With r2SCAN+rVV10, we obtain for Ra4Mg4SbP3H4 [P3m1, No. 156] a harmonic mean of the directional hole effective masses of 0.867 m_0.
Calculations on Cs2CuIrI6 [Fm-3m, No. 225] with TASK yield a harmonic mean of the directional hole effective masses of 2.194 m_0.
With DFT (PBEsol), we obtain for NaBiS2 [R3m] a harmonic mean of the directional hole effective masses of 0.880 m_0, a Hill-averaged shear modulus G_H of 18.34 GPa, an E_VRH of 48.19 GPa, a C11 of 84.30 GPa and a C12 of 28.75 GPa.
With r2SCAN meta-GGA, we obtain for HfTiO4 [P4/nmm, No. 129] (remark: doubtful) a harmonic mean of the directional hole effective masses of 0.655 m_0.